Computed values

Crystal & Symmetry & Method & Result \\
\hline
CsNa$_{2}$TcO$_{4}$ & I$\bar{4}$2m & r2SCAN & distance to the next valence band of its spin 0.15 eV \\
CdMnInCl5 & C2/c & r2SCAN+U+rVV10 & distance to the next valence band of its spin 0.00 eV \\
Rb$_{2}$KFeOF$_{5}$ & I4mm & r2SCAN+U & distance to the next valence band of its spin 0.00 eV; distance to the valence top of the other spin 0.27 eV \\
NpO$_{2}$(IO$_{3}$) & Pna2$_{1}$ & r2SCAN & distance to the next valence band of its spin 0.00 eV; distance to the valence top of the other spin 1.48 eV \\
NaCoF$_{3}$ & Cmcm & r2SCAN+U & distance to the next valence band of its spin 0.00 eV \\
Ba$_{4}$Mn$_{3}$AmO$_{12}$ & R$\bar{3}$m & r2SCAN+U & distance to the next valence band of its spin 0.00 eV \\
NaCo(SO4)F·2H2O & P21/m & r2SCAN+U & distance to the next valence band of its spin 0.00 eV \\
KCm$_{2}$NbO$_{6}$ & C2/m & r2SCAN & distance to the next valence band of its spin 0.33 eV \\
La5Os2O12 & C2/m & r2SCAN & distance to the next valence band of its spin 0.06 eV \\
PbEu(OH)$_{2}$Br$_{2}$ & Cm & r2SCAN & distance to the next valence band of its spin 0.00 eV \\
Gd2Ge2O7 & C2/m & r2SCAN & distance to the next valence band of its spin 0.13 eV \\
Li$_{3}$CeBr$_{6}$ & C2 & r2SCAN+U & distance to the next valence band of its spin 1.35 eV; distance to the valence top of the other spin 1.34 eV \\
K$_{3}$Cu$_{2}$HP$_{4}$O$_{14}$ & P$\bar{1}$ & r2SCAN & distance to the next valence band of its spin 0.00 eV \\
Li$_{2}$CoI$_{4}$ & I$\bar{4}$2m & r2SCAN+U+rVV10 & distance to the next valence band of its spin 0.04 eV \\
Rb$_{2}$SrPuBr$_{8}$ & P2/m & r2SCAN+rVV10 & distance to the next valence band of its spin 0.00 eV \\
Tl$_{4}$MoF$_{7}$ & C2/m & r2SCAN+U & distance to the next valence band of its spin 0.05 eV \\